First-principles data

Task: estimate the r2SCAN+U result for Ca5Mn4O9 (space group Cm, #8) (remark: without LO-TO splitting).
Answer: highest optical phonon frequency at Γ 540 cm⁻¹

Q: What does r2SCAN+rVV10 give for Tl2CeUS4 (space group P2/m, #10)?
A: The conduction-band effective mass at 12° from [101] is 2.7 m_0, the b-axis electron effective mass is 3.0 m_0 and the conduction-band effective mass at 7° from [10−1] is 6.5 m_0.

Task: estimate the r2SCAN+rVV10 result for the rhombohedral Sb2Te3 (0001)/tetragonal SrO2 (001) interface.
Answer: ideal work of separation 0.353 J m-2, shortest nearest-neighbour distance across the interface 3.31 angstrom and dipole potential step across the interface 0.278 eV

Task: estimate the DFT (LDA) result for Pb2SSe (space group R-3m, #166) (remark: doubtful: it includes the strain energy of another functional's geometry).
Answer: relative energy E_rel (reference: Pmn21 structure) -9.46 meV per atom

Task: estimate the PET-OMat-S (machine-learned potential) result for CrRhNi6 (space group P4/mmm, #123).
Answer: G_VRH 86.28 GPa, VRH Young's modulus 225.4 GPa, highest phonon frequency at q = 0 for the cell used in the calculation 274.9 cm⁻¹, Voigt-Reuss-Hill Poisson ratio ν_VRH 0.306, longitudinal sound speed in the polycrystalline material 5.770 km/s and speed of sound (shear waves, polycrystal) 3.050 km/s

Q: What does DFT (r2SCAN) give for In on Hf's site next to Lu on Hf's site in monoclinic HfO2 (space group P21/c) (remark: the host may rearrange around In_Hf–Lu_Hf(0))?
A: The metastable (0/1-) acceptor level above the valence band is 0.59 eV.

Task: estimate the DFT (r2SCAN) result for the V/Cd2SeTe (110) interface.
Answer: interfacial energy σ 0.31 J m-2

Q: What does DFT (r2SCAN) give for Au3Sb (space group Pm-3m, #221)?
A: The theoretical E_gap is 0.00 eV.

Q: What does r2SCAN + SOC give for p-type conduction in Y2SnTe4 (space group C2/m, #12) (remark: The undoped crystal's own electrons and holes change the coefficient by 10 μV/K or more up to 10¹⁸ per cm³ at 600 K and up to 10¹⁹ at 900 K, and the second set's often at heavier doping and lower temperature too. Those values, of which some even have their sign reversed, hang on the gap, and on giving electrons and holes the same relaxation time. r2SCAN usually makes a gap too narrow. HSE06 gives these bands a gap of 0.77 eV)?
A: The thermoelectric power (TEP) at 300 K with doping of 1e+18 per cubic centimetre is 445 μV/K, the thermoelectric power (TEP) at 300 K with doping of 1e+19 per cubic centimetre is 252 μV/K, the thermoelectric power (TEP) at 300 K with doping of 1e+20 per cubic centimetre is 97 μV/K and the thermoelectric power (TEP) at 300 K with doping of 1e+21 per cubic centimetre is 27 μV/K.

Q: What does r2SCAN+rVV10 give for Ca(ClO2)2 (space group Ccce, #68) (300 K)?
A: The Λ_median of heat-carrying phonons is 16 nm, the median phonon group velocity (heat-carrying modes) is 2.7 km/s and the median τ_ph (heat carriers) is 4.9 ps.

Task: estimate the r2SCAN+U result for Pb3Mn3(TeO6)(PO4)2 (space group P321, #150).
Answer: mean atomic volume 14.7 Å³/atom

Task: estimate the DFT (r2SCAN) result for Hf3Ni4Sb4(100) (space group I-42m, #121) (top layer 2 Ni, then Hf3Sb4).
Answer: surface energy σ 1.66 J m-2

Q: What does DFT (r2SCAN) give for AgRuTaO5 (space group Imma)?
A: The formation energy is -1.72 eV per atom.

Task: estimate the hybrid DFT (HSE06) result for TlIrCl6 (space group R-3m, #166).
Answer: theoretical E_gap 1.82 eV

Q: What does r2SCAN+rVV10 give for the cubic GaAs (111)B/cubic InP (111)A interface, coincidence cell 3?
A: The ideal work of separation is 2.03 J m-2, the shortest nearest-neighbour distance across the interface is 2.42 angstrom and the dipole potential step across the interface is 0.568 eV.

Q: What does HSE06 + SOC give for electrons in the conduction band of double perovskite Ba2CaWO6 (space group Fm-3m, #225)?
A: The (S²σ/τ)_max at T = 300 K is 16 ×10¹⁰ W/(m K² s), the (S²σ/τ)_max at T = 600 K is 45 ×10¹⁰ W/(m K² s) and the (S²σ/τ)_max at T = 900 K is 66 ×10¹⁰ W/(m K² s).

Q: What does DFT (r2SCAN) give for Zn2InSiAs4 (space group I-42m)?
A: The shear modulus is 23.3 GPa, the Young's modulus is 62.8 GPa, the Poisson coefficient is 0.35, the mass per unit volume is 5.13 g/cm³, the bulk modulus is 67.7 GPa and the universal anisotropy factor A_U is 0.72.

Task: estimate the DFT (LDA) result for Cs6BiSbTe6 (space group R3m).
Answer: formation energy -0.78 eV per atom

Q: What does DFT (r2SCAN) give for ZrSiS(001) (space group P4/nmm, #129) (top layer S, then Zr)?
A: The workfunction is 4.78 eV.

Q: What does DFT (r2SCAN) give for Cd2GeP4 (space group Pnma, #62)?
A: The total magnetic moment per atom is 0.00 μ_B/atom.

Task: estimate the hybrid DFT (HSE06) result for electrons in Ho2O2S (space group P-3m1).
Answer: thermoelectric power (TEP) at 600 K with doping of 1e+18 per cubic centimetre -596 μV/K, thermoelectric power (TEP) at 600 K with doping of 1e+19 per cubic centimetre -398 μV/K, thermoelectric power (TEP) at 600 K with doping of 1e+20 per cubic centimetre -212 μV/K and thermoelectric power (TEP) at 600 K with doping of 1e+21 per cubic centimetre -78 μV/K

Task: estimate the DFT (r2SCAN) result for Tc2CuIn8 (space group P4/mmm, #123).
Answer: mass per unit volume 7.81 g/cm³, signed distance to the hull of all other phases (positive above) 30 meV per atom, atomization energy per atom 3.30 eV per atom and density of states at the Fermi level 0.49 per eV per atom

Task: estimate the HSE06 + SOC result for Ca4SbAsO (space group I4mm).
Answer: intrinsic a-axis conductivity per unit relaxation time (σ_a/τ) at T = 900 K 0.00016 ×10¹⁸ per Ω m s and σ_c/τ (undoped, 900 K) 3.8e-05 ×10¹⁸ per Ω m s

Task: estimate the DFT (r2SCAN) result for AgMnCrS4 (space group Imma, #74) (remark: metallic, and in good metals electrons carry most of the heat).
Answer: bulk-to-shear modulus ratio 3.11, longitudinal sound velocity 5.23 km/s, sound velocity v_T (shear mode) 2.48 km/s, average sound velocity 2.79 km/s, Debye temperature (Θ_D) 314 K and minimum lattice thermal conductivity 0.81 W m⁻¹ K⁻¹

Q: What does DFT (r2SCAN) give for paired Ti-on-V and V-on-Ti antisites in BaTiV2O8 (space group P-3m1, #164) (charge: 0)?
A: The energy cost of swapping two nearby atoms is 1.94 eV.

Task: estimate the HSE06 + SOC result for the MgS1−xSex (x = 0.6875)/ZnxCd1−xS (x = 0.1875) interface, coherently strained to (001)-oriented Zn0.1875Cd0.8125S.
Answer: conduction band offset of Zn0.1875Cd0.8125S with respect to MgS0.3125Se0.6875 -1.183 eV, valence band offset of MgS0.3125Se0.6875 with respect to Zn0.1875Cd0.8125S -0.248 eV, theoretical energy gap of MgS0.3125Se0.6875 3.690 eV and theoretical energy gap of Zn0.1875Cd0.8125S 2.260 eV

Q: What does DFT (r2SCAN) give for NdCuW2O8 (space group P-1, #2) (remark: has imaginary modes; without LO-TO splitting)?
A: The highest optical phonon frequency at Γ is 913 cm⁻¹.

Q: What does DFT (r2SCAN) give for La3MnInS7 (space group P63, #173)?
A: The rms vibrational amplitude of lanthanum in the c direction at 298 K is 0.106 angstrom, the La RMS displacement ⊥ c at 298 K is 0.093 angstrom, the rms vibrational amplitude of manganese in the c direction at 298 K is 0.106 angstrom, the Mn RMS displacement ⊥ c at 298 K is 0.108 angstrom, the rms vibrational amplitude of indium in the c direction at 298 K is 0.085 angstrom and the In RMS displacement ⊥ c at 298 K is 0.112 angstrom.

Q: What does DFT (r2SCAN) give for Cu4Zn5Ga (space group C2/m, #12)?
A: The reflectance (λ = 450 nm) is 64 %, the reflectance (λ = 550 nm) is 73 %, the reflectance (λ = 633 nm) is 76 % and the reflectance (λ = 650 nm) is 77 %.

Q: What does DFT-PBEsol give for HfTa2VC3 (space group R3m, #160)?
A: The D(E) averaged from about 0.2 eV below to about 0.2 eV above E_F is 0.619 states/eV per atom.

Task: estimate the DFT (r2SCAN) result for Pb4GdSb3O13 (space group R3m, #160).
Answer: mean atomic volume 14.8 Å³/atom

Q: What does DFT (r2SCAN) give for (NH4)2In2B2P4O16(OH)2 (space group P-1, #2)?
A: The size of the In NMR quadrupolar coupling C_Q is 39.8 MHz, the highest nuclear quadrupole resonance frequency of indium is 6.44 MHz, the electric field gradient V_zz at B is 0.25 ×10²¹ V/m², the η_Q(B) is 0.71, the size of the B NMR quadrupolar coupling C_Q is 0.240 MHz and the highest nuclear quadrupole resonance frequency of boron is 0.130 MHz.